Calculated properties

Q: What does r2SCANh give for Mg28CdZn2GeO32 (I4/mmm)?
A: The net moment is 0.00 μB per formula unit.

Q: What does DFT-r2SCAN give for KMoAs (P63/m)?
A: The net moment is 0.00 μB per formula unit.

Task: estimate the DFT-r2SCAN result for Mn6N (C2/m).
Answer: net moment 0.00 μB per formula unit

Task: estimate the r2SCAN+U result for BaMo2O4 (Pnma).
Answer: net moment 0.00 μB per formula unit

Q: What does DFT-r2SCAN give for LaCuCoGe2 (I-4m2)?
A: The net moment is 1.70 μB per formula unit.

Q: What does mBEEF give for Co2Pt2Cu5 (Imm2) (remark: another spin order may be lower)?
A: The net moment is 4.30 μB per formula unit.

Task: estimate the rVV10 result for NpI3 (Cmcm) (remark: other calculations of this phase find no net moment).
Answer: net moment 4.0 μB per formula unit

Task: estimate the DFT-r2SCAN result for BeMnSe2 (I-42d).
Answer: net moment 0.00 μB per formula unit

Task: estimate the r2SCAN+rVV10 result for Cs2Be3TeS3 (Cc).
Answer: net moment 0.00 μB per formula unit

Task: estimate the r2SCAN+rVV10 result for rhombohedral As2Te3.
Answer: net moment 0.00 μB per formula unit

Task: estimate the DFT-r2SCAN result for Mn4Al5Sn (P4/nmm).
Answer: net moment 0.00 μB per formula unit

Task: estimate the DFT-r2SCAN result for Ni3Cu2Co2 (C2/m) (remark: another spin order may be lower).
Answer: net moment 5.49 μB per formula unit

Task: estimate the DFT-r2SCAN result for RaSrTh2O6 (R3).
Answer: net moment 0.00 μB per formula unit

Q: What does DFT-r2SCAN give for Na3LiTeO5 (P-1)?
A: The net moment is 0.00 μB per formula unit.

Q: What does r2SCAN+U give for NiInO3 (R3c)?
A: The net moment is 1.0 μB per formula unit.

Q: What does DFT-r2SCAN give for PrMn2Si2 (I4/mmm) (remark: 4f moments left out)?
A: The net moment is 0.00 μB per formula unit.

Task: estimate the DFT-r2SCAN result for VAu4 (I4/m).
Answer: net moment 0.00 μB per formula unit

Q: What does DFT-HSE06 give for WMoO4 (P21)?
A: The net moment is 0.01 μB per formula unit.

Q: What does DFT-HSE06 give for Cu2HgGeSe3S (Cm)?
A: The net moment is 0.00 μB per formula unit.

Q: What does r2SCAN+SOC give for ScCo2Pb (Fm-3m) (remark: another spin order may be lower)?
A: The net moment is 1.35 μB per formula unit.

Q: What does HSEsol give for LaZn3As3 (Pnma)?
A: The net moment is 0.00 μB per formula unit.

Task: estimate the HSEsol result for Sc2Ti2O7 (C2/m).
Answer: net moment 0.00 μB per formula unit

Q: What does DFT-r2SCAN give for CaV2O4 (Fd-3m) (remark: another spin order may be lower)?
A: The net moment is 4.00 μB per formula unit.

Q: What does DFT-r2SCAN give for Gd2HfB4 (C2/m)?
A: The net moment is 0.00 μB per formula unit.